Cs2PdI6 (space group Fm-3m) by r²SCAN+rVV10 → small-sphere absorption in water over the 400–700 nm range 13 μm²/μm³, small-sphere absorption in water over the 700–1350 nm range 11 μm²/μm³
monoclinic CuIn$_3$ (space group #11) by DFT (r2SCAN) → small-sphere absorption in water over the 400–700 nm range 5.2 μm²/μm³, small-sphere absorption in water over the 700–1350 nm range 1.6 μm²/μm³
Zr3NiPt2ZnGa2 (space group Amm2) by DFT (r2SCAN) → small-sphere absorption in water over the 400–700 nm range 12 μm²/μm³, small-sphere absorption in water over the 700–1350 nm range 3.9 μm²/μm³
monoclinic GeLa$_2$Ni$_2$ (space group #15) by DFT (r2SCAN) → small-sphere absorption in water over the 400–700 nm range 12 μm²/μm³, small-sphere absorption in water over the 700–1350 nm range 4.5 μm²/μm³
BaAu10In2 (space group Fmmm) by DFT (r2SCAN) → small-sphere absorption in water over the 400–700 nm range 23 μm²/μm³, small-sphere absorption in water over the 700–1350 nm range 3.0 μm²/μm³
Sc3PtGaAl2Ge2 (space group Amm2) by DFT (r2SCAN) → small-sphere absorption in water over the 400–700 nm range 11 μm²/μm³, small-sphere absorption in water over the 700–1350 nm range 4.3 μm²/μm³
tetragonal AlMgRh$_2$ (space group #123) by DFT (r2SCAN) → small-sphere absorption in water over the 400–700 nm range 21 μm²/μm³, small-sphere absorption in water over the 700–1350 nm range 7.1 μm²/μm³
tetragonal As$_2$GaNi$_7$ (space group #139) by DFT (r2SCAN) → small-sphere absorption in water over the 400–700 nm range 21 μm²/μm³, small-sphere absorption in water over the 700–1350 nm range 3.7 μm²/μm³
orthorhombic AuBa$_2$Bi$_3$ (space group #25) by r²SCAN+rVV10 → small-sphere absorption in water over the 400–700 nm range 14 μm²/μm³, small-sphere absorption in water over the 700–1350 nm range 7.2 μm²/μm³
cubic AuInNb$_6$ (space group #200) by DFT (r2SCAN) → small-sphere absorption in water over the 400–700 nm range 11 μm²/μm³, small-sphere absorption in water over the 700–1350 nm range 3.5 μm²/μm³
NdIr3B2 (space group P6/mmm) by DFT (r2SCAN) → small-sphere absorption in water over the 400–700 nm range 13 μm²/μm³, small-sphere absorption in water over the 700–1350 nm range 4.8 μm²/μm³
Y6Sb3As2Te (space group C2/m) by r²SCAN+rVV10 → small-sphere absorption in water over the 400–700 nm range 11 μm²/μm³, small-sphere absorption in water over the 700–1350 nm range 3.7 μm²/μm³
tetragonal CaIr$_2$N$_2$Sr (space group #115) by DFT (r2SCAN) → small-sphere absorption in water over the 400–700 nm range 25 μm²/μm³, small-sphere absorption in water over the 700–1350 nm range 5.5 μm²/μm³
CaMg2Zn2Sn2 (space group R-3m) by DFT (r2SCAN) → small-sphere absorption in water over the 400–700 nm range 7.7 μm²/μm³, small-sphere absorption in water over the 700–1350 nm range 2.7 μm²/μm³
tetragonal AlAu$_3$Cu$_4$ (space group #123) by DFT (r2SCAN) → small-sphere absorption in water over the 400–700 nm range 24 μm²/μm³, small-sphere absorption in water over the 700–1350 nm range 2.0 μm²/μm³
rhombohedral Ga$_4$NiPd$_2$Sr (space group #166) by DFT (r2SCAN) → small-sphere absorption in water over the 400–700 nm range 24 μm²/μm³, small-sphere absorption in water over the 700–1350 nm range 5.6 μm²/μm³